DFT results

## Zn4As2IBr [I-4, No. 82], -0.8% biaxial strain in the (100) plane
DFT-PBEsol results
energy relative to the unstrained cell: 0.510 meV/atom
mean in-plane stress, positive in tension: -0.404 GPa

## Sc4RhCu2Al [R-3m]
DFT (r2SCAN) results
volume: 17.5 Å³/atom

## orthorhombic RuP2 (001) with a tetragonal Ta3B2 (100) overlayer
r²SCAN+rVV10 results
shortest distance across: 2.04 Å
interface dipole: -1.46 eV

## MnRhPdAl [I-4m2]
DFT (r2SCAN) results
interband ε2 (0.5 eV): 10
interband ε2 (0.75 eV): 34
interband ε2 (1 eV): 47
interband ε2 (1.25 eV): 42
interband ε2 (1.5 eV): 28
interband ε2 (2 eV): 27

## TaMoRh6 [P-6m2, No. 187]
DFT (r2SCAN) results
shear modulus: 146 GPa
Young's modulus: 375 GPa
Poisson ratio: 0.29
density: 13.1 g/cm³
hydrostatic bulk modulus: 291 GPa
universal anisotropy index: 0.10

## Hf5ZrP2As2 [Amm2, No. 38]
DFT-PBEsol results
volume: 19.1 Å³/atom

## Pb3Bi2Te6 [R-3m, No. 166]
r²SCAN+rVV10 results
electron density of states mass: 0.40 m_e
effective density of conduction states at 300 K: 6.3e+18 per cm³
distance to the next conduction band: 0.09 eV
hole mass: 0.23 m_e
hole density of states mass: 0.25 m_e
effective density of valence states at 300 K: 3.2e+18 per cm³

## Na2ZnSi2O6 [Fdd2, No. 43], at 300 K
DFT (r2SCAN) results
cubic forces at classical thermal displacements percent of harmonic: 16
four phonon percent of heat carrying phonons scattering: 19
tunnelling percent of conductivity: 22